Computed values

crystal; space group; functional; plasma frequency [eV]; rms Fermi velocity [×10⁵ m/s]; resistivity times mean free path [×10⁻¹⁶ Ω m²]; lowest plasma frequency [eV]; highest plasma frequency [eV]; resistivity times mean free path along best axis [×10⁻¹⁶ Ω m²]
BaMg5Sn2; Immm, orthorhombic; r2SCAN meta-GGA; 2.04; 4.23; 53.7; 1.79; 2.24; 47.2
Zr2TiC2; C2/m; r2SCAN meta-GGA; 3.17; 4.06; 20.9; 2.27; 4.02; 14.2
Sm5Si3C; P6_3/mcm, hexagonal; r2SCAN meta-GGA; 1.75; 1.78; 32.3; 1.02; 2.66; 15.1
ScPtAu2; P4mm, tetragonal; r2SCAN meta-GGA; 5.08; 8.17; 15.9; 4.36; 5.40; 14.2
TmAlSi; Cmcm, orthorhombic; r2SCAN meta-GGA; 4.47; 7.34; 19.0; 3.33; 5.26; 13.0
BaSc(AsO4)2; C2/m, monoclinic; r2SCAN meta-GGA; 1.04; 1.33; 65.5; 0.40; 1.53; 31.9
Zr2GaBi3; P-4m2, tetragonal; r2SCAN meta-GGA; 3.82; 5.85; 21.2; 2.09; 4.44; 15.8
Zr3Mn8Si; Cm; r2SCAN meta-GGA; 1.27; 1.31; 46.5; 0.83; 1.79; 28.1